Computed values

Within HSE06, O$_{3}$TiV [R3c, No. 161] is found to have a unit cell volume (hexagonal axes) of 308.4 Å³, a number of formula units Z of 6 and a volume per atom of 10.28 Å³. Within optB86b-vdW, Ba$_{15}$O$_{14}$ [R$\bar{3}$m, No. 166] is found to have a unit-cell volume (hexagonal axes) of 1924 Å³ and a number of formula units Z of 3. Within HISS, AlAs$_{3}$Ga$_{3}$Sb [R3m, No. 160] is found to have a volume of the unit cell (hexagonal axes, 24 atoms) of 574.6 Å³. Bi$_{3}$MnO$_{7}$ [Pm, No. 6] was studied in r2SCAN+U, where its unit cell volume equals 304.9 Å³, its number of atoms in the cell equals 22 and its volume per atom equals 13.86 Å³. B2 RuZr was studied in HSE06, where its unit cell volume (Z = 1) equals 34.29 Å³. Within r2SCAN, Ag$_{2}$Ba$_{4}$Pd [C2/m, No. 12] is found to have a cell volume (Z = 2) of 566.7 Å³. Within r2SCAN, BiHf$_{2}$Zr [P2$_{1}$/m, No. 11] is found to have a volume of the conventional unit cell (8 atoms) of 187.9 Å³. Ag$_{2}$Se$_{4}$SnSr [I$\bar{4}$2m, No. 121] was studied in rMS-RPBEl, where its unit-cell volume (16 atoms) equals 447.9 Å³. Sr2Pt3LiSb4 [P-4m2] was studied in r2SCAN+SOC, where its cell volume V (Z = 1) equals 235.3 Å³. InBNP [P3m1] was studied in r2SCAN, where its unit cell volume (4 atoms) equals 55.54 Å³. Within EAM (force field), MoNi [Pm$\bar{3}$m, No. 221] is found to have a volume of the unit cell of 27.49 Å³ and a number of atoms in the cell of 2. Dy$_{3}$O$_{7}$Ta [C222$_{1}$, No. 20] was studied in r2SCAN, where its unit cell volume equals 583.4 Å³ and its number of atoms in the cell equals 44. CsKPdH2 [I4mm] was studied in r2SCAN, where its cell volume equals 245.3 Å³, its number of atoms in the cell equals 10 and its volume per atom equals 24.53 Å³. La$_{3}$PbS$_{8}$Sb$_{4}$Se$_{4}$ [Pm, No. 6] was studied in r2SCAN+rVV10, where its unit cell volume equals 497.4 Å³, its number of atoms in the cell equals 20 and its volume per atom equals 24.87 Å³. Within r2SCAN, Ba2ZnO3 [C2/c] is found to have a volume of the conventional unit cell (Z = 8) of 835.7 Å³. Sc2Cu2S5 [P42/m] was studied in PET-OMat-S (machine-learned potential), where its volume of the conventional unit cell equals 335.0 Å³, its number of formula units Z equals 2 and its volume per atom equals 18.61 Å³. IrSiTa [Pnma, No. 62] was studied in PBEsol, where its unit cell volume (Z = 4) equals 174.8 Å³ and its volume per atom equals 14.57 Å³. Within PET-OMat-S (machine-learned potential), Li4In3Ga [P4/mmm] (remark: doubtful: it relaxed to a cell whose proportions differ from the given one's by over 8%) is found to have a unit-cell volume of 149.6 Å³ and a number of formula units Z of 1. ZnTe [P6422] was studied in r2SCAN+rVV10, where its conventional cell volume (Z = 3) equals 152.9 Å³. K$_{3}$Si$_{8}$Sr [P6/mmm, No. 191] was studied in r2SCAN, where its volume of the unit cell (Z = 1) equals 289.9 Å³ and its volume per atom equals 24.16 Å³. Within PET-OMat-S (machine-learned potential), Ba2ZnAsBi [Ima2] is found to have a unit-cell volume of 705.7 Å³, a number of atoms in the cell of 20 and a volume per atom of 35.28 Å³. Mg4Au4GaHg3 [P-43m] was studied in AM05, where its cell volume equals 261.4 Å³, its number of formula units Z equals 1 and its volume per atom equals 21.78 Å³. BaBiN3 [Pm-3m] was studied in r2SCAN, where its volume of the unit cell (Z = 1) equals 83.90 Å³. Ag$_{2}$Pt$_{5}$Zr [I4/mmm, No. 139] was studied in HSE06, where its unit cell volume equals 259.8 Å³ and its number of formula units Z equals 2.